DFT results

Q: What does r2SCAN with HSE06 band edges give for molybdenum at the vanadium position in VMgCuO$_{4}$ [Cmcm] (remark: further charges may be stable)?
A: The zero-phonon line for hole capture in charge state 0 is 1.74 eV, the relaxation energy for hole capture in charge state 0 is 0.52 eV, the mean energy of the phonons coupled to hole capture by a centre of charge 0 is 70 meV, the Huang–Rhys factor (lower bound) for hole capture in the 0 charge state is 7.5, the classical barrier for nonradiative hole capture in charge state 0 is 0.71 eV and the emission maximum assuming radiative hole capture by a center of charge 0 is 1.22 eV.

Q: What does PBEsol, with the gap widened to HSE06's give for SnS$_{2}$ [R-3m]?
A: The ε$_{∞}$ (scissor-corrected to the HSE06 gap) is 6.3 and the static dielectric constant ε$_{0}$ with a scissor correction to the HSE06 gap is 13.1.

Task: estimate the r2SCAN+rVV10 result for MgBa$_{2}$AsP [Cmc2$_{1}$].
Answer: Mg–P nearest-neighbor distance 2.63 Å, Mg–As nearest-neighbor distance 2.82 Å and Ba–P nearest-neighbor distance 3.13 Å

Q: What does DFT (PBEsol) give for a (11-20) slab of Ta$_{3}$TiN$_{4}$ [P-6m2]?
A: The γ$_{surf}$ is 2.88 J m-2.

Q: What does r2SCAN+rVV10 give for CrIn$_{2}$Te$_{6}$ [C2/m]?
A: The cell volume per atom is 32.9 Å³ per atom.

Q: What does r2SCAN+rVV10 give for Nb$_{3}$SeI$_{4}$Cl$_{3}$ [P3m1]?
A: The m$_{h}$* (ab plane) is 6.7 m_e and the hole effective mass along [001] is 13 m_e.

Task: estimate the HSE06 hybrid DFT result for CdMnFr$_{2}$BrCl$_{5}$ [Cm].
Answer: average distance from Mn to its 6 nearest neighbors 2.586 Å and average distance from Cd to its 6 nearest neighbors 2.661 Å

Task: estimate the r2SCAN meta-GGA result for BaNpO$_{4}$(OH)·H$_{2}$O [P-1].
Answer: O–H nearest-neighbor distance 0.97 Å, Np–O nearest-neighbor distance 1.88 Å and Ba–O nearest-neighbor distance 2.66 Å

Q: What does r2SCAN+rVV10 give for glassy B$_{0.6}$N$_{0.4}$ (density 2.518 g/cm³) (remark: a learned potential made the glass)?
A: The pressure P is 2.2 GPa.

Task: estimate the r2SCAN meta-GGA result for a random substitutional alloy of Cu$_{2}$ZnSiSeS$_{3}$ [Pmn2$_{1}$].
Answer: cell volume per atom 18.7 Å³ per atom

Task: estimate the r2SCAN+rVV10 result for PaCe$_{2}$Rb$_{3}$S$_{6}$ [C2/m].
Answer: plasma energy 0.81 eV, root mean square (RMS) electron velocity on the Fermi surface 1.15 ×10⁵ m/s, ρλ 105 ×10⁻¹⁶ Ω m², lowest plasma frequency ω$_{p}$ 0.70 eV, maximum plasma frequency 0.91 eV and resistivity–mean free path product along the best axis 84.1 ×10⁻¹⁶ Ω m²

Task: estimate the HISS result for TaLuAs$_{2}$ [P6$_{3}$/mmc].
Answer: electronic DOS in a window of about ±0.2 eV centered on the Fermi energy 0.044 states/eV per atom

Q: What does r2SCAN+rVV10 with HSE06 band edges give for the sulvanite-type Cu$_{3}$VSe$_{4}$(110)/orthorhombic perovskite KNbO$_{3}$(010) heterointerface?
A: The ΔE$_{v}$ (Cu$_{3}$VSe$_{4}$ relative to KNbO$_{3}$) is 2.38 eV and the ΔE$_{c}$ (Cu$_{3}$VSe$_{4}$ relative to KNbO$_{3}$) is 0.78 eV.

Q: What does HSE06+D3 give for C$_{10}$H$_{4}$F$_{2}$O$_{2}$S [Pnma] (external pressure of 6 GPa) (remark: doubtful: the result may have an error that comes from the set-up or the analysis)?
A: The effective mass of electrons is 2.25 m_e.

Task: estimate the r2SCAN+rVV10 result for AuBaAs [P6$_{3}$/mmc].
Answer: elastic tensor component C$_{11}$ 133 GPa, elastic tensor component C$_{12}$ 49.0 GPa, elastic tensor component C$_{13}$ 30.6 GPa, elastic tensor component C$_{33}$ 83.7 GPa and elastic tensor component C$_{44}$ 31.6 GPa

Q: What does r2SCAN meta-GGA give for Al$_{2}$Fe$_{3}$Si [P-3m1]?
A: The density is 6.17 g/cm^3.

Q: What does r2SCAN meta-GGA give for Cu$_{3}$Si$_{3}$B$_{2}$ [P-1]?
A: The energy relative to competing phases is 70 meV atom⁻¹, the E$_{coh}$ per atom is 4.74 eV per atom and the density of states at the Fermi level is 0.11 per eV per atom.

Q: What does r2SCAN+rVV10 give for LiThBr5 [C2/c]?
A: The Li–Br nearest-neighbor distance is 2.52 Å and the Th–Br nearest-neighbor distance is 2.80 Å.

Q: What does r2SCAN with HSE06 band edges give for O vacancy in Mg2CdZnO4 [I-42m] (remark: further charges may be stable)?
A: The FWHM at 300 K of the luminescence from hole capture by a centre of charge +1 is 0.55 eV.

Q: What does r2SCAN meta-GGA give for GaAlSb2 [Pmm2] (remark: doubtful)?
A: The average high-frequency dielectric constant is 12.42 and the mean long-wavelength refractive index is 3.524.

Q: What does DFT (PBEsol) give for CaIrSn3 [I4mm]?
A: The lowest zone-center optical phonon frequency (negative if imaginary) is 46.68 cm^-1.

Task: estimate the r2SCAN+rVV10 result for SnGaAgSe$_{4}$ [I-4].
Answer: elastic tensor component C$_{11}$ 47.5 GPa, elastic tensor component C$_{12}$ 21.2 GPa, elastic tensor component C$_{13}$ 32.3 GPa, elastic tensor component C$_{33}$ 51.3 GPa, elastic tensor component C$_{44}$ 24.7 GPa and elastic tensor component C$_{66}$ 19.1 GPa

Q: What does r2SCAN+rVV10 give for PdSr$_{3}$Ba [Cmc2$_{1}$]?
A: The magnitude of e²qQ/h at the Pd site is 58.1 MHz and the highest nuclear quadrupole resonance frequency of palladium is 17.0 MHz.

Q: What does r2SCAN+U+rVV10 give for C$_{4}$H$_{6}$FeO$_{6}$ [P2$_{1}$2$_{1}$2$_{1}$]?
A: The hydrostatic pressure coefficient of the energy gap is -32.4 meV/GPa, the computed dE_g/d ln V is 1.15 eV, the computed slope of the minimum direct gap vs. ln(V/V$_{0}$) is 1.09 eV, the relative change in magnetic moment per unit volumetric strain, (dM/M)/(dV/V) is 0.00 and the incompressibility K is 35.4 GPa.

Task: estimate the r2SCAN+D3(BJ)-ATM result for a neutral oxygen vacancy (3-fold site) in Sc$_{2}$Sr$_{2}$O$_{5}$ [C2/m] (36-atom supercell).
Answer: computed widest band gap in the vicinity of the Fermi level 2.436 eV and computed occupied-unoccupied gap 1.333 eV

Q: What does HSE06 hybrid DFT give for thulium at the silver position in beta-VAgO$_{3}$ [Cm] (position 2a, x/a = 0.3, y/b = 0, z/c = 0.91) (remark: further charges may be stable; 4f levels left out)?
A: The (2+/0) level relative to the valence band maximum is 1.83 eV and the (2+/0) level's depth below the conduction band minimum is 1.02 eV.

Q: What does r2SCAN meta-GGA give for a (001) slab of PbSr [Cmcm] (terminated by PbSr over PbSr)?
A: The γ$_{surf}$ is 0.54 J m-2.

Q: What does r2SCAN meta-GGA give for SnBe$_{2}$SiSb$_{4}$ [I-4]?
A: The G-modulus is 39 GPa and the Young's modulus E is 94 GPa.

Task: estimate the HSE06 hybrid DFT result for antisite barium on the yttrium sublattice in Y$_{4}$BaSi$_{5}$O$_{17}$ [P2$_{1}$/m] (4f site at (0.35, 0.66, 0.02)) (remark: further charges may be stable).
Answer: (0/-) level relative to the valence band maximum 0.98 eV and (0/-) level's depth below the conduction band minimum 5.67 eV

Q: What does r2SCAN+rVV10 give for orthorhombic Ca$_{2}$Si(100) on a chalcopyrite CuBS$_{2}$(103) substrate?
A: The work of separation (WoS) is 1.51 J m-2, the shortest nearest-neighbor distance across the interface is 2.19 Å and the interface dipole is -1.67 eV.

Q: What does HISS give for MgMnW2O8 [P2] (1 + 1 superlattice) (remark: not the ground state)?
A: The effective mass of electrons is 2.01 m_e.

Task: estimate the r2SCAN meta-GGA result for the (201) surface of Hf2AlSi2 [P4/mbm].
Answer: γ$_{surf}$ 1.37 J m-2